First-principles data

optB88-vdW run on PbGe5C2 (P3m1) finished: unit-cell volume (Z = 1) = 174.7 Å³
r2SCAN+U run on Cr2MnNa2O6 (C2/m) finished: conventional cell volume = 239.4 Å³, number of formula units Z = 2
PET-MAD-S 1.6 (machine-learned potential) run on Ga3AsSb2 (I-4m2) finished: cell volume (Z = 2) = 321.6 Å³
BEEF-vdW run on Al8Co7 (P4/m) finished: volume of the unit cell (30 atoms) = 357.6 Å³
PBE+D3 run on AlBNSb (P-6m2) finished: unit cell volume = 72.50 Å³, number of formula units Z = 1
rev-vdW-DF2 run on TiGeTe4 (Cmc21) finished: unit cell volume = 671.8 Å³, number of formula units Z = 4, volume per atom = 27.99 Å³
EAM (force field) run on Ni3Co3Fe2 (P4mm) finished: unit cell volume (8 atoms) = 89.42 Å³
DFT-r2SCAN run on ZrNi2Sb (P63/mmc) finished: volume of the unit cell = 126.4 Å³, number of formula units Z = 2, volume per atom = 15.80 Å³